First-principles data

Boltzmann equation in r²SCAN+U run on MnZrO₃ (space group R3c) (remark: without scattering by spins) finished: lattice thermal conductivity anisotropy κ_max/κ_min at 300 K (r2SCAN+U, BTE) = 1.10, lowest directional κL at 300 K (r2SCAN+U, phonon BTE) = 6.93 W/m·K, average κ_lat (r2SCAN+U, 300 K) = 7.20 W/m·K
r²SCAN+rVV10 run on a-Se₀.₄₈Ge₀.₃Te₀.₂₂ (remark: a learned potential made the glass) finished: constant-volume specific heat (harmonic approximation, 500 K) = 0.279 kJ/(kg K), constant-volume specific heat (harmonic approximation, 600 K) = 0.280 kJ/(kg K)
r2SCAN run on Y₂Co₂Ni₁₅ (space group R3̄m) finished: μ_Y = -0.12 Bohr magnetons, μ_Co = 1.98 Bohr magnetons
r2SCAN run on Y4Rh7Sn6 (space group Im-3m) finished: Y 4d partial density of states at the Fermi level per eV per Y atom = 0.57, Rh 4d partial density of states at the Fermi level per eV per Rh atom = 0.44, Sn 5s partial density of states at the Fermi level per eV per Sn atom = 0.031, Sn 5p partial density of states at the Fermi level per eV per Sn atom = 0.32
r2SCAN run on Y3Ir2Sn3 (space group Cmcm) finished: ħω_p = 2.93 eV, RMS Fermi velocity = 3.91 ×10⁵ m/s, ρλ = 24.2 ×10⁻¹⁶ Ω m², plasma frequency along the direction where it is lowest = 2.27 eV, max. plasma freq. = 3.80 eV, resistivity scaling figure of merit ρλ for the best axis = 16.6 ×10⁻¹⁶ Ω m²
HSE06 run on CaRu₂O₆ (space group P3̄1m), neutral Ca_Ru defect, 27-atom supercell, referenced to the pure elements (remark: doubtful: the cells may be in different spin or electronic states, so their differences needn't come from the stated change) finished: formation enthalpy = -5.86 eV
r²SCAN + SOC run on Cs₂NaAl₃F₁₂ (space group R3̄m), holes in the valence band (remark: The holes are so heavy that they may hop rather than move in bands, which the calculation assumes) finished: thermoelectric power at 900 K and a carrier density of 1e+18 cm⁻³ = 916 μV K⁻¹, thermoelectric power at 900 K and a carrier density of 1e+19 cm⁻³ = 718 μV K⁻¹, thermoelectric power at 900 K and a carrier density of 1e+20 cm⁻³ = 520 μV K⁻¹, thermoelectric power at 900 K and a carrier density of 1e+21 cm⁻³ = 322 μV K⁻¹
r2SCAN run on LaRu₂As₂ (space group I4/mmm), dilute-limit Cu incorporation (remark: it replaces Ru) finished: enthalpy of dissolution per solute atom at saturation = 1.06 eV, ΔV = -1.3 Å³ per solute atom
PBEsol run on BeCdZn₂Te₄ (space group R3m) finished: formation energy = -0.34 eV atom⁻¹
r²SCAN+U run on Ba2Cu7(AsO4)6 (space group P-1) finished: depth of the other spin channel's band edge below the valence band maximum = 0.08 eV, opposite-spin conduction band edge above the CBM = 0.01 eV
r2SCAN run on TiWP (space group P6̄2m) finished: ħω_p (intraband, unscreened) = 2.62 eV, lowest of the three principal unscreened plasma energies = 2.23 eV, lowest plasmon energy ħω_pl = 22.43 eV, solar absorptance of an opaque sample = 44 %, fraction of daylight transmitted by a 10-nm-thick film = 12 %, width of the hyperbolic frequency range = 0.00 eV
r²SCAN+rVV10 run on Y₅Bi₄P (space group I4/m) finished: main component Vzz of the EFG tensor at Bi = 4.00 ×10²¹ V/m², EFG asymmetry (Bi) = 0.29, magnitude of CQ(Bi) = 40.8 MHz, max. NQR freq. (Bi) = 6.75 MHz, main component Vzz of the EFG tensor at P = 1.98 ×10²¹ V/m², EFG asymmetry (P) = 0.00
r2SCAN run on CuAuSi₂ (space group P2/m) finished: mean atomic volume = 17.2 Å3/atom
HSE06 run on C-type Y₂O₃, (Al_Y–v_Y) defect complex (remark: the host may rearrange around Al_Y–v_Y(-1)) finished: M_tot (q = -1) = 0 Bohr magnetons
r²SCAN+rVV10 run on Na₂LaBiSe₄ (space group P2/m) finished: theoretical smallest direct gap including spin–orbit coupling (SOC) = 1.73 eV
r2SCAN run on wurtzite GaN (space group P6₃mc), (O_N–O_N) defect complex finished: lowest energy found at a separation of 4.5 Å relative to the nearest-neighbor pair (charge state +2) = -0.16 eV
r²SCAN+rVV10 run on LiBrO4·3H2O (space group P63mc) finished: elastic stiffness constant C11 = 63.6 GPa, elastic stiffness constant C12 = 24.4 GPa, elastic stiffness constant C13 = 12.1 GPa, elastic stiffness constant C33 = 35.1 GPa, elastic stiffness constant C44 = 12.0 GPa
HSE06 run on NaNbTe₂ (space group P6₃/mmc) finished: theoretical Eg^dir = 1.18 eV, theoretical Eg (with SOC) = 0.77 eV
r²SCAN+rVV10 with HSE06 band edges run on AgCuCdSnSe₄ (space group I4̄), In_Cd defect, at the defect's most favorable μ limit finished: formation energy with the Fermi level at midgap = 0.08 eV
r2SCAN run on AlB (space group R3m) finished: ρλ along the worst axis = 10.7 ×10⁻¹⁶ Ω m²
SevenNet-0 (machine-learned potential) run on Ir3Co4Rh (space group P4mm), at 4.5 GPa finished: mean atomic volume = 12.4 Å3/atom
r2SCAN run on beta-ZrSi (space group Cmcm), spin-orbit: if heavy finished: r2SCAN square-wire resistivity ρ (w = 8 nm, T = 300 K, any SOC correction included) = 32.4 micro-ohm cm
r²SCAN+rVV10 run on C₈H₁₀Cl₂O₂Ru (space group P1̄) finished: hole effective mass at 9° from the a axis = 2.7 mₑ, hole effective mass at 8° from the b axis = 6.8 mₑ, hole eff. mass (6° from ab-plane normal) = 30 mₑ
r²SCAN+rVV10 run on Cs4SnGeS6 (space group Cm) finished: 5p-projected electron count per Cs site in the occupied bands = 6.0, Cs 5p-band center vs. VBM (occupied states) = -7.35 eV, 5s-projected electron count per Sn site in the occupied bands = 1.1, Sn 5s-band center vs. VBM (occupied states) = -7.80 eV, 5p-projected electron count per Sn site in the occupied bands = 2.0, 4s-projected electron count per Ge site in the occupied bands = 1.2
r2SCAN run on YPtCu (space group Cmcm) finished: main component Vzz of the EFG tensor at Y = 4.80 ×10²¹ V/m², EFG asymmetry (Y) = 0.52, main component Vzz of the EFG tensor at Cu = 5.48 ×10²¹ V/m², EFG asymmetry (Cu) = 0.30, magnitude of CQ(Cu) = 29.2 MHz, max. NQR freq. (Cu) = 14.8 MHz
r2SCAN run on BiNbO₄ (space group C2/c) finished: max. polar LO freq. = 790 cm⁻¹
r2SCAN run on ordered AlAs₀.₈Sb₀.₂ (space group I4̄), uniaxial strain ε = -0.8% along [001] (remark: without LO-TO splitting) finished: maximum zone-center phonon frequency (no LO-TO splitting) = 353 cm⁻¹
r²SCAN+rVV10 run on Ag2SbTe3 (space group Immm) finished: Re εr at 633 nm wavelength = 2.2, imaginary permittivity ε″ at 633 nm = 23
r2SCAN run on Fe₈Ni (space group R3̄) finished: ⟨γ⟩_Wulff = 2.555 J m⁻², flatness of the equilibrium crystal habit = 1, Wulff shape elongation = 1.01, sphericity of the Wulff shape = 0.97, formation energy of a 5 nm nanoparticle = 0.191 eV atom⁻¹
r2SCAN run on Sc₄AsS₃ (space group Cmmm) finished: Sc 3d partial density of states at the Fermi level per eV per Sc atom = 0.80, As 4s partial density of states at the Fermi level per eV per As atom = 0.003, As 4p partial density of states at the Fermi level per eV per As atom = 0.090, S 3p partial density of states at the Fermi level per eV per S atom = 0.058
r2SCAN run on LaCu (space group Pnma) finished: modulus of rigidity = 14 GPa, tensile modulus = 40 GPa
PBEsol run on ordered GaTe₀.₅Se₀.₅ (space group R3̄m), +3% shear deformation between [112̄0] and [11̄00] finished: electrical resistivity at 300 K = 19.9 micro-ohm cm